r²SCAN+rVV10 gives SnY4Se2S (space group Imma) a volume of the unit cell (Z = 4) of 789.1 Å³.
r2SCAN predicts that terbium trihydride (space group Pm-3n) has a cell volume V (Z = 2) of 70.80 Å³.